{"compound": "orthorhombic Li₄SnTe₄ (lithium tin telluride)", "space_group": "No. 41", "method": "HSEsol", "magnetic moment [μB/formula unit]": 0.00}
{"compound": "La2Ni21B6", "space_group": "Fm-3m", "method": "r²SCAN", "total magnetic moment per formula unit [μB]": 1.04}
{"compound": "cubic CrIr₃ intermetallic", "space_group": "No. 221", "method": "WC", "net magnetic moment [μB per formula unit]": 1.14}
{"compound": "cubic SrHfF₆ (strontium hafnium fluoride)", "space_group": "No. 225", "method": "HSE06", "total spin moment [μB/formula unit]": 0.00}
{"compound": "rhombohedral Pb₅Te₄Se", "space_group": "No. 166", "method": "r²SCAN+rVV10", "total magnetic moment per formula unit [μB]": 0.00}
{"compound": "trigonal NaFePdF₆ (sodium iron palladium fluoride)", "space_group": "No. 149", "method": "r²SCAN", "magnetic moment per formula unit [μB]": 0.00}
{"compound": "tetragonal Mn₅FeGa₂ intermetallic", "space_group": "No. 115", "method": "r²SCAN", "total magnetic moment [μB per formula unit]": 2.95}
{"compound": "cubic NaMo₂O₆ (sodium molybdenum oxide)", "space_group": "No. 225", "method": "r²SCAN", "total spin moment [μB/formula unit]": 0.00}
{"compound": "trigonal W₃O₁₂B₂", "space_group": "No. 147", "method": "r²SCAN", "magnetic moment [μB/formula unit]": 0.00}
{"compound": "hexagonal W₉Re₂N₁₈ (tungsten rhenium nitride)", "space_group": "No. 189", "method": "r²SCAN", "remark": "the magnetic order is undecided", "total magnetization [μB per formula unit]": 1.92}
{"compound": "CrMn2Pd", "space_group": "Fm-3m", "method": "LDA (VWN)", "remark": "doubtful", "net moment per formula unit [μB]": 4.75}
{"compound": "In2SnO5", "space_group": "Pnma", "method": "HSE06", "magnetic moment [μB/formula unit]": 0.00}